orthorhombic SrCaBi3 (Pnna) by r²SCAN+rVV10 → C11 74.1 GPa, C12 30.8 GPa, C13 25.5 GPa, C22 58.0 GPa, C23 29.3 GPa, C33 65.2 GPa